Simulation summary

| crystal | symmetry | case | theory | remark | result | expt. |
|---|---|---|---|---|---|---|
| C18H4F4N4Se4 | P-1, no. 2 | fixed C18H4F4N4S4 cell | rVV10 | - | electron band mass 1.93 m₀ | - |
| BS6Y3 | Cmc21, no. 36 | - | hybrid DFT (HSE06) | - | calculated direct band gap 2.91 eV; calculated Eg (with SOC) 2.88 eV | - |
| Fm-3m NbC(100) on P21/c Co2Al9(001) | - | - | r2SCAN+rVV10 | - | work of separation (WoS) 2.15 J/m²; closest atomic contact across the interface 2.18 angstrom; contact potential difference Φ(NbC) − Φ(Co2Al9) -0.428 eV | - |
| AsRuTa | F-43m, no. 216 | V_Ta defect, at the allowed chemical potentials that minimize its formation energy | r2SCAN with HSE06 band edges | - | ΔEf(q = -3) with the Fermi energy at the VBM 4.89 eV | - |
| Br6In2MgSn | R3, no. 146 | - | r2SCAN+rVV10 | - | number of electrons in occupied 4p states per Br atom 5.5; occupied Br 4p band center relative to the valence band maximum -2.24 eV | - |
| O12Sb5Sm3 | I-43m, no. 217 | - | DFT (r2SCAN) | - | K/G 1.51; longitudinal acoustic velocity 4.47 km/s; transverse sound velocity 2.65 km/s; mean acoustic wave velocity 2.94 km/s; θD 344 K; lower limit of lattice thermal conductivity 0.84 W m-1 K-1 | - |
| Ta4FeGa | P4/mcc | gap: HSE06 | r2SCAN, with independent particles | - | thickness giving an optical density (OD) of 3 at a wavelength of 193 nm 47 nm; film refractive index at 193 nm 2.06; imaginary refractive index k of the film at 193 nm 2.24 | - |
| Ba6N6ORe2 | R-3, no. 148 | - | DFT (r2SCAN) | - | bulk modulus 57 GPa | - |
| VAl13 | C2/m | - | DFT (r2SCAN) | metallic, and in good metals electrons carry most of the heat | K/G 2.41; longitudinal acoustic velocity 7.05 km/s; transverse sound velocity 3.65 km/s; mean acoustic wave velocity 4.08 km/s; θD 482 K; lower limit of lattice thermal conductivity 1.3 W m-1 K-1 | - |
| HfS6Sn2 | P-3m1, no. 164 | - | r2SCAN+D3(BJ) | without LO-TO splitting | highest optical phonon frequency at Γ 365 1/cm | - |
| GeO6V2 | P-1, no. 2 | for T = 300 K | r2SCAN+U | - | frequency below which phonons contribute 50% of κL 96 1/cm; frequency below which phonons contribute 90% of κL 280 1/cm | - |
| ScNiZn3Bi4 | P1 | - | r2SCAN+rVV10 | - | ΔEf -0.22 eV per atom | - |
| α-NaFeO2-type potassium bismuth sulfide (10-14)/hexagonal tungsten diselenide (0001) stack | - | - | r2SCAN+rVV10 | - | work of separation (WoS) 0.34 J/m²; closest atomic contact across the interface 3.47 angstrom; interface dipole -0.21 eV | - |
| C20H28N4NiO14(1-10) surface | P-1, no. 2 | H termination above H2N (out of CH4ON), 2 C (out of C4H), C2H (out of C4H), CH2O (out of CH4ON), HO and N | r2SCAN+rVV10 | - | surface energy γ 0.25 J/m² | - |
| bcc barium metal | - | - | DFT (r2SCAN) | metallic, and in good metals electrons carry most of the heat | electronic thermal conductivity from the Wiedemann–Franz law at 300 K 30 W m-1 K-1; K/G 1.43; longitudinal acoustic velocity 2.16 km/s; transverse sound velocity 1.30 km/s; mean acoustic wave velocity 1.44 km/s; θD 106 K; lower limit of lattice thermal conductivity 0.16 W m-1 K-1 | longitudinal speed of sound = 2080 m/s (bcc, 293 K), transverse speed of sound = 1160 m/s (295 K), Debye temperature = 110 K (bcc) |
| BaCoGa2Zn | P4/mmm, no. 123 | - | DFT (r2SCAN) | - | μ0M 0.097 T; spin polarization of the density of states at the Fermi level 13 % | - |
| C8H5CrNO3 | P21/c, no. 14 | - | hybrid DFT (HSE06) | - | calculated direct band gap 3.89 eV; calculated Eg (with SOC) 3.88 eV | - |
| lanthanum heptatantalate | P-6c2, no. 188 | - | DFT (r2SCAN) | - | calculated direct band gap 3.68 eV; calculated Eg (with SOC) 3.57 eV | - |
| AgCrS4Ta | Imma, no. 74 | - | DFT (r2SCAN) | - | bulk modulus 83 GPa | - |
| a-SiO2/largely crystalline HfO2 stack with a dipole layer of 75% B/25% Nb oxide | - | - | r2SCAN with HSE06's opening | a learned potential made the glass | calculated electronic band gap of the slab model 4.386 eV | - |
| CoN2Sr2 | I4/mmm, no. 139 | - | DFT (r2SCAN) | without LO-TO splitting | highest optical phonon frequency at Γ 735 1/cm | - |
| YNiB2 | Amm2 | +2.25% uniaxial strain along [100] | HSEsol | - | lowest optical-branch frequency at the BZ center (negative for an imaginary mode) 138.4 1/cm | - |
| C7H8N6O2S | P-1, no. 2 | - | r2SCAN+rVV10 | - | effective mass of holes in the a direction 5.3 m₀; hole effective mass mh* at 12° from [010] 22 m₀ | - |
| AlTaZn | Amm2, no. 38 | - | DFT (r2SCAN) | - | bare conduction-electron plasma energy Ep 2.80 eV; lowest principal unscreened plasma frequency 2.53 eV; lowest-energy plasmon 18.15 eV; percentage of solar radiation absorbed by an opaque slab 45 %; T_vis of a 10 nm film 20 %; hyperbolic bandwidth 0.00 eV | - |
| AgCl3NaRb | P21/m, no. 11 | - | r2SCAN+rVV10 | - | electron band mass 0.63 m₀ | - |
| N3ScTi2 | P-3m1, no. 164 | fixed ScHf2N3 cell | DFT (r2SCAN) | - | density of states N(E) averaged over approximately EF ± 0.2 eV 0.375 states/eV per atom | - |
| Ba8Bi4OF2 | I4/mmm | - | r2SCAN+rVV10 | - | mh (∥ ab) 0.25 m₀; effective hole mass along the crystallographic c axis 5.6 m₀ | - |
| As2CoLaNi(100) surface | I-4m2, no. 119 | 4.1 Å thick layer | DFT (r2SCAN) | - | density of states N(E) averaged over approximately EF ± 0.2 eV 0.485 states/eV per atom; spin polarization around the Fermi energy 0.61 %; maximum site-projected spin moment 0.094 μ_B | - |
| Cu5Ru | R32, no. 155 | - | DFT (r2SCAN) | - | D_calc 9.693 g/cm3; nearest-neighbor distance averaged over all atoms 2.548 angstrom; lattice parameter a 4.429 angstrom; cell length c 12.67 angstrom; ⟨d⟩ from the Ru site to its 12 NNs 2.568 angstrom | - |
| Al3BC | Pnma, no. 62 | - | hybrid DFT (HSE06) | - | calculated Eg 1.01 eV | - |
| ordered ZrSb0.5As0.25P0.25(11-20) surface | P-3m1, no. 164 | 3.8 Å thick layer | SOGGA | - | vacuum work function 4.58 eV | - |
| AlLa3O6 | Cmc21, no. 36 | Mg_Al defect | r2SCAN with HSE06 band edges | - | (1+/0) donor level above the valence band 0.05 eV; (1+/0) donor level below the conduction band 5.75 eV; (0/1−) acceptor level above the valence band 0.97 eV; (0/1−) acceptor level below the conduction band 4.83 eV | - |